r2SCAN meta-GGA run on hexagonal pentacopper silicide (P-62m, #189), -1% uniaxial strain along [11-20] finished: lowest optical phonon at the zone centre (negative if imaginary) = 116.3 cm⁻¹
HSE06 hybrid DFT run on Co7Cu (Fm-3m) finished: lowest optical phonon at the zone centre (negative if imaginary) = 114.3 cm⁻¹
DFT (PBEsol) run on tetragonal Sc3ZnAl2 (P4/mmm, #123) finished: lowest optical phonon at the zone centre (negative if imaginary) = 118.2 cm⁻¹
HSE06 hybrid DFT run on orthorhombic RbKLiTiOF5 (Imm2, #44) finished: lowest optical phonon at the zone centre (negative if imaginary) = 91.40 cm⁻¹
DFT (PBEsol) run on tetragonal Rh3NiAl4 (P4/mmm, #123) finished: lowest optical phonon at the zone centre (negative if imaginary) = 97.75 cm⁻¹
DFT (PBEsol) run on rhombohedral InAlTe3 (R32, #155) finished: lowest optical phonon at the zone centre (negative if imaginary) = 42.21 cm⁻¹
WC run on cubic Y2CuGa (Fm-3m, #225) finished: lowest optical phonon at the zone centre (negative if imaginary) = 74.36 cm⁻¹
HSE06 hybrid DFT run on Cu3Au-type MnNi3, +1.6% biaxial strain in the (001) plane, other dimensions held finished: lowest optical phonon at the zone centre (negative if imaginary) = 191.4 cm⁻¹